Computed values

Compound, Space group, Functional, Remark, Magnetic moment [μB per formula unit]
PrOF, P4/nmm, PBEsol, another spin order may be lower, 2.00
AgTlRuF6, F-43m, SOGGA11, another spin order may be lower, 2.00
Fe2NiPd, P4/mmm, PBE, -, 6.57
Cu2SiS3, Cmc21, r2SCAN+rVV10, -, 0.00
La2InFeO6, R-3, r2SCAN, another spin order may be lower, 5.0
Mo6MnFeAl4, I4mm, revTPSS, another spin order may be lower, 0.86
Ca2Pt3Si5, Ibam, r2SCAN, -, 0.00
MoWCo6, P-6m2, PBE, other calculations of this phase find no net moment, 1.82
AuScGe2Se4, I4/mmm, r2SCAN+rVV10, -, 0.00
Li5Cr3O8, F222, r2SCAN, -, 7.00
PtSbS, P213, r2SCAN+rVV10, -, 0.00
Ni2SiO4, Fd-3m, r2SCANh, other calculations of this phase find no net moment, 4.00
Na2Ag2US4, C2/m, r2SCAN, -, 2.00
Hg3S2O7, P1, r2SCAN+D4, -, 0.00
Ta3Cr8Al, P3m1, r2SCAN, -, 0.00
Sc4Hf4C7, P2/m, r2SCAN, the magnetic order is undecided, 0.94
Pt2ZnAlGeSi, Pnma, r2SCAN, -, 0.00
LuAlSi, Cmcm, r2SCAN, -, 0.00
potassium vanadium trifluoride, P63/mmc, r2SCAN, -, 3.0
K2CaGeCl6, Fm-3m, r2SCAN+rVV10, -, 0.00
CaNi4O6, Cmcm, PBE+U, other calculations of this phase find no net moment, 6.00
MnFe6Al3, P21/m, r2SCAN, -, 17.78
Mg2WO5, C2/c, r2SCAN, -, 0.00
A15 trivanadium silicide, Pm-3n, r2SCAN, the magnetic order is undecided, 0.75